Within r2SCAN, Cr5NiIr6 in Immm is found to have a density of states at the Fermi level with spin-orbit coupling of 0.83 per eV per atom and an atomization energy per atom with SOC of 5.25 eV/atom.
TaV2C in Cmcm was studied in r2SCAN, where its density of states at the Fermi level with spin-orbit coupling equals 0.37 per eV per atom and its atomization energy per atom with SOC equals 6.54 eV/atom.